{"formula": "BiLi2NbO6", "sg": "No. 146", "xc": "MACE-MPA-0+D3(BJ) (machine-learned potential)", "cell volume V (hexagonal axes) [Å³]": 339.6, "number of formula units Z": 3, "volume per atom [Å³]": 11.32}